Computed values

HSE06 gives C₃IrNP₂Sr₃ (space group Pm) a formation energy from the elements of -0.39 eV atom⁻¹. r2SCAN predicts that In₃Rh₂Zr₂ (space group C2/m) has a mean imaginary part of the interband dielectric function from 800 to 2500 nm of 35. r2SCAN gives MgHfN2 (space group Pnma) (at 600 K) a cubic anharmonicity of the forces at classical thermal amplitudes as a percentage of the harmonic term of 19, a Γ_4ph as a percentage of Γ_total for heat-carrying phonons of 6 and a percentage contribution of tunneling to thermal conductivity of 4. r²SCAN+DMFT at 600 K, paramagnetic gives N₂TiV (space group P6₃/mmc) a DMFT-calculated electronic gap of the paramagnet of 0.0 eV. HSE06 + SOC predicts that Bi₂CaO₅ (space group Cmcm) has an intrinsic σ/τ along the a axis at 300 K of 550 ×10¹⁸ per Ω m s, an intrinsic σ/τ along the a axis at 600 K of 550 ×10¹⁸ per Ω m s, an intrinsic σ/τ along the a axis at 900 K of 540 ×10¹⁸ per Ω m s and a b-axis electrical conductivity per relaxation time σ/τ of the undoped material at 900 K of 11 ×10¹⁸ per Ω m s. r2SCAN predicts that Ca₃Ni₃Zn (space group Cmcm) has a shear modulus of 28.2 GPa, a Young modulus of 73.2 GPa, a negative ratio of transverse to axial strain of 0.30, a crystal density of 4.36 g/cc, a bulk modulus of elasticity of 59.2 GPa and an A_U of 0.09. r2SCAN gives Ag₂BaS₂ (space group I4₁/amd) a theoretical direct band gap of 2.532 eV. r2SCAN gives ClFO₇Pb₂Se₂Ti (space group P2₁) a static ε_r of 29.3. r²SCAN+rVV10 predicts that AuGe3Te4 (space group Amm2) has a mean Bader effective charge Q_B of Au of -0.20 e, a mean Bader effective charge Q_B of Ge of 0.37 e and a mean Bader effective charge Q_B of Te of -0.23 e. r²SCAN with HSE06 band edges predicts that Si-site Al (Al(Si)) in BeMgP₄Si₂ (space group I4̄) (Wyckoff position 2d (0, 0.5, 0.75), growth conditions most favorable for the defect) has a formation energy with the Fermi level at midgap of 0.55 eV. r²SCAN+rVV10 gives Cu₇GeZn₄ (space group P1̄) a crystal density of 8.79 g/cc, an energy above the lowest-energy combination of other phases of 35 meV atom⁻¹, a cohesive energy of 3.36 eV atom⁻¹ and a density of states at the Fermi level of 0.24 per eV per atom. HSE06 gives Co₂IrO₉Sr₃ (space group C2) a largest absolute integrated magnetization in any Co atomic sphere of 2.91 μ_B, a largest absolute integrated magnetization in any Ir atomic sphere of 1.25 μ_B and a largest absolute integrated magnetization in any O atomic sphere of 0.23 μ_B. HISS gives Mg5ScPd3Zn3 (space group Imm2) (remark: doubtful: it includes the strain energy of another functional's geometry) a mixing energy relative to Sc₂PdZn and Mg₂PdZn in the Fm3̄m structure of 11.97 meV atom⁻¹. r2SCAN gives GaO₃Y (space group C2/c) a C46 of 5.0 GPa. r2SCAN gives Bi₆Ca₄O₁₃ (space group Amm2) a mean onsite force constant of the calcium atoms of 122 N/m, a mean onsite force constant of the bismuth atoms of 258 N/m and a mean onsite force constant of the oxygen atoms of 139 N/m. r²SCAN+rVV10 gives BaMnSe₃Sr (100) (space group Pnma) (top layer Ba, then Se) a local moment on the manganese atoms nearest the surface of 4.17 μ_B. r²SCAN+U gives O₅PSrV (space group C2/c) (at a temperature of 300 K) a lattice thermal conductivity of 3.8 W/(m K), a κ_L (isotopically pure) of 3.8 W/(m K), a lattice thermal conductivity of a polycrystal with 100 nm grains of 3.1 W/(m K), a phonon thermal diffusivity of 1.6 mm²/s, a C_V of 2.39 MJ/(m³ K) and an anharmonic phonon linewidth as a percentage of phonon frequency (weighted by heat capacity) of 2.2. MVS gives Ag₅Sn (space group R32) (biaxially strained by +3.6% in the (101̄0) plane) an electronic DOS in a window of about ±0.2 eV centered on the Fermi energy of 0.249 states/eV per atom. r2SCAN predicts that Pd2Pt3Cu3 (space group C2/m) (remark: metallic, and in good metals electrons carry most of the heat) has a bulk/shear modulus ratio of 3.38, a longitudinal sound velocity v_L of 4.40 km/s, a S-wave velocity V_S of 2.03 km/s, a Debye velocity of 2.28 km/s, a T_Debye of 282 K and an amorphous limit of the lattice thermal conductivity of 0.81 W/(m K). r²SCAN+rVV10 gives hexagonal aluminum nitride (101̄0) on top of rhombohedral copper indium oxide (011̄2) an ideal work of separation (W_sep) of 1.69 J m⁻², a shortest interfacial contact distance of 1.81 Å and a dipole potential step across the interface of 0.38 eV. HSE03 gives Pt₃V₂ (space group Cmcm) (at the lattice parameters of V₂Ni₃) a theoretical band gap of 0.00 eV. HSE06 + SOC predicts that the In₀.₈₁₂₅Al₀.₁₈₇₅As₀.₅P₀.₅/Ga₀.₅In₀.₅As heterojunction on InP(001) has a conduction band step from In0.8125Al0.1875As0.5P0.5 to Ga0.5In0.5As of -0.310 eV, a valence band step from Ga0.5In0.5As to In0.8125Al0.1875As0.5P0.5 of -0.284 eV, a theoretical band gap E_g of In₀.₈₁₂₅Al₀.₁₈₇₅As₀.₅P₀.₅ of 1.245 eV and a theoretical band gap E_g of Ga0.5In0.5As of 0.652 eV. HSE06 + SOC gives positive charge carriers (holes) in AgAlO₄Si (space group I4̄) (remark: The holes are so heavy that they may hop rather than move in bands, which the calculation assumes) an absolute Seebeck coefficient S(T = 900 K) at doping level N = 1e+18 cm⁻³ of 854 μV/K, an absolute Seebeck coefficient S(T = 900 K) at doping level N = 1e+19 cm⁻³ of 656 μV/K, an absolute Seebeck coefficient S(T = 900 K) at doping level N = 1e+20 cm⁻³ of 457 μV/K and an absolute Seebeck coefficient S(T = 900 K) at doping level N = 1e+21 cm⁻³ of 256 μV/K. MS1 predicts that the (100) surface of HgZn2Te3 (space group I-4m2) (6.6 Å film) (remark: doubtful: it includes the strain energy of another functional's geometry) has a surface formation energy of 0.24 J m⁻².